tetragonal SrSe2 (I4/mcm) was studied in HSE06+SOC, where its undoped Seebeck coefficient (900 K) equals -67 μV/K.
Ba3BN3 (P4/mmm) was studied in HSE06+SOC, where its undoped Seebeck coefficient (a, 900 K) equals -230 μV/K and its undoped Seebeck coefficient (c, 900 K) equals -620 μV/K.
tetragonal CuAg3S2 (I4_1/a) was studied in r2SCAN+SOC (remark: The undoped crystal's own electrons and holes change the coefficient by 10 μV/K or more up to 10¹⁸ per cm³ at 900 K, and the second set's often at heavier doping and lower temperature too. Those values hang on the gap, and on giving electrons and holes the same relaxation time. r2SCAN usually makes a gap too narrow. HSE06 gives these bands a gap of 1.94 eV), where its undoped Seebeck coefficient (900 K) equals -532 μV/K.
Within r2SCAN+SOC, tetragonal Cu2BaO4 (I4_1/a) (remark: The undoped crystal's own electrons and holes change the coefficient by 10 μV/K or more up to 10¹⁸ per cm³ at 600 K and up to 10²⁰ at 900 K, and the second set's often at heavier doping and lower temperature too. Those values hang on the gap, and on giving electrons and holes the same relaxation time. r2SCAN usually makes a gap too narrow. HSE06 gives these bands a gap of 2.22 eV; The holes are so heavy that they may hop rather than move in bands, which the calculation assumes) is found to have a undoped Seebeck coefficient (a, 600 K) of 171 μV/K, a undoped Seebeck coefficient (a, 900 K) of 69 μV/K, a undoped Seebeck coefficient (c, 600 K) of 300 μV/K and a undoped Seebeck coefficient (c, 900 K) of 165 μV/K.
rhombohedral ScYN2 (R-3m) was studied in HSE06+SOC, where its undoped Seebeck coefficient (600 K) equals -312 μV/K and its undoped Seebeck coefficient (900 K) equals -212 μV/K.
rhombohedral ordered Hg0.8Zn0.2Te (R3m) was studied in r2SCAN+SOC (remark: The undoped crystal's own electrons and holes change the coefficient by 10 μV/K or more up to 10¹⁹ per cm³ at 300 K, up to 10¹⁹ at 600 K and up to 10²⁰ at 900 K, and the second set's often at heavier doping and lower temperature too. Those values, of which some even have their sign reversed, hang on the overlap, and on giving electrons and holes the same relaxation time. r2SCAN can close a real gap), where its undoped Seebeck coefficient (300 K) equals -51 μV/K, its undoped Seebeck coefficient (600 K) equals -62 μV/K and its undoped Seebeck coefficient (900 K) equals -61 μV/K.
Within r2SCAN+SOC, orthorhombic RhNbSi (Pnma) (remark: The undoped crystal's own electrons and holes change the coefficient by 10 μV/K or more up to 10²¹ per cm³ at 300 K, up to 10²¹ at 600 K and up to 10²¹ at 900 K, and the second set's often at heavier doping and lower temperature too. Those values hang on the overlap, and on giving electrons and holes the same relaxation time. HSE06 gives these bands no gap) is found to have a undoped Seebeck coefficient (c, 300 K) of 11 μV/K, a undoped Seebeck coefficient (c, 600 K) of 8 μV/K and a undoped Seebeck coefficient (c, 900 K) of 1 μV/K.
tetragonal MgAg2O4 (I4_1/a) was studied in r2SCAN+SOC (remark: The undoped crystal's own electrons and holes change the coefficient by 10 μV/K or more up to 10¹⁸ per cm³ at 900 K, and the second set's often at heavier doping and lower temperature too. Those values hang on the gap, and on giving electrons and holes the same relaxation time. r2SCAN usually makes a gap too narrow; The holes are so heavy that they may hop rather than move in bands, which the calculation assumes), where its undoped Seebeck coefficient (900 K) equals -516 μV/K.